First-principles data

Calculations on a (001) film of Au3Ga2Al (about 10 Å thick ({001} on the underlying tetragonal axes), with Pt for the outermost Au) with r²SCAN yield an electron work function of 4.57 eV. With PBEsol, we obtain for a (11$\bar{2}$0) slab of Pd$_2$AsTe [P$\bar{6}$m2] (slab thickness = 9.9 Å) an electron work function of 4.81 eV. Calculations on a (11$\bar{2}$0) slab of Pt$_3$Pd$_2$Zn$_4$ [P$\bar{3}$m1] (slab thickness = 4.3 Å) with PBEsol yield an electron work function of 4.96 eV. With r²SCAN, we obtain for a (101) slab of GdRhSi [Pnma] (outermost layer Gd$_2$Si, subsurface Rh) an electron work function of 2.73 eV. Calculations on a (0001) slab of AgSn$_2$Te$_3$ [P$\bar{3}$m1] with r²SCAN+rVV10 yield an electron work function of 4.86 eV. With r²SCAN, we obtain for a (0001) slab of epsilon-Fe$_3$Ge (outermost layer Fe$_3$Ge, subsurface Fe$_3$Ge) an electron work function of 4.70 eV. With r²SCAN, we obtain for a (001) slab of RuGa$_2$ [Fddd] (slab thickness = 6.5 Å) an electron work function of 4.38 eV. With r²SCAN, we obtain for a (110) slab of Ni$_2$AgCuIn$_8$ [P422] (slab thickness = 9.3 Å) an electron work function of 4.54 eV. With r²SCAN, we obtain for a (100) slab of Ti$_2$MoSn [P4/mmm] (outermost layer half a layer of MoSn, subsurface 2 Ti) an electron work function of 4.02 eV. Calculations on a (100) slab of MgCu2-type SrAl$_2$ [Fd$\bar{3}$m] (outermost layer half a layer of Sr, subsurface 2 Al) with r²SCAN yield an electron work function of 2.70 eV. With r²SCAN, we obtain for the (100) surface of ZrPtSn [F-43m] (ending in ZrSn over Pt) an electron work function of 3.64 eV. Calculations on the (010) surface of Ag4Zn3Al2 [P-1] with r²SCAN+rVV10 yield an electron work function of 4.38 eV. With r²SCAN, we obtain for a (101) slab of Ca$_4$AuZn [P4/mmm] (slab thickness = 10.5 Å) an electron work function of 2.74 eV. With r²SCAN, we obtain for the (101) surface of Sm5NiBi2 [I4/mcm] an electron work function of 2.94 eV. Calculations on a (100) slab of YbAu$_2$Si$_2$ (~11 Å thick, outermost Au replaced by Ag) with r²SCAN yield an electron work function of 4.37 eV. With r²SCAN, we obtain for a (0001) slab of Sc$_7$B$_8$O$_3$ [P$\bar{3}$m1] an electron work function of 4.34 eV. With r²SCAN, we obtain for a (100) slab of La$_2$Rh$_6$B [Fm$\bar{3}$m] (outermost layer Rh$_4$B, subsurface La$_2$Rh$_2$) an electron work function of 5.09 eV. Calculations on a (11$\bar{2}$0) slab of Ti$_3$WAl$_2$C$_2$ [P3m1] (slab thickness = 7.5 Å) with MS-B86bl yield an electron work function of 3.24 eV. With HISS+SOC, we obtain for a (110) slab of Ta$_2$NbRu [Fm$\bar{3}$m] (slab thickness = 6.8 Å) an electron work function of 4.71 eV. With r²SCAN+SOC, we obtain for a (11$\bar{2}$0) slab of La$_2$AgSi$_3$ [P$\bar{6}$m2] (slab thickness = 4.2 Å) an electron work function of 3.35 eV. Calculations on a (0001) film of Cu2Sn3 (about 13 Å thick, with In for the outermost Sn) with r²SCAN yield an electron work function of 4.05 eV. Calculations on a (10$\bar{1}$1) slab of Mn$_2$Fe$_7$ [P$\bar{3}$m1] with r²SCAN yield an electron work function of 3.75 eV. With r²SCAN, we obtain for a (100) slab of τ-MnAl an electron work function of 4.11 eV. With r²SCAN, we obtain for the (001) surface of ScGa2 [Cmmm] (ending in 3 Ga over Sc2Ga) an electron work function of 4.03 eV. Calculations on the (0001) surface of NiIrF6 [P-31c] (ending in Ni over 3 F) with r²SCAN yield an electron work function of 7.78 eV. With r²SCAN, we obtain for a (100) slab of Mn$_4$CoAl$_5$ [P4/mmm] (outermost layer 5 Al, subsurface Mn$_4$Co) an electron work function of 3.76 eV. With r²SCAN, we obtain for a (20$\bar{2}$1) slab of La$_2$IrGe$_3$ [P6/mmm] an electron work function of 3.50 eV. Calculations on a (001) slab of VCr$_2$C$_2$ [Cmcm] (treated as non-magnetic) with r²SCAN+rVV10 yield an electron work function of 3.95 eV. With HSE06, we obtain for the (100) surface of SrNiGa3 [I4mm] (10.7 Å film) an electron work function of 3.75 eV. With r²SCAN+rVV10, we obtain for the (10-2) surface of ScSe3 [P21/m] an electron work function of 5.72 eV. Calculations on a (110) slab of ScNi$_4$In [F$\bar{4}$3m] (treated as non-magnetic) with r²SCAN+rVV10 yield an electron work function of 4.23 eV. Calculations on a (11$\bar{2}$0) slab of Ag$_5$Al [P$\bar{3}$m1] (slab thickness = 8.7 Å) with SCAN+rVV10 yield an electron work function of 4.37 eV.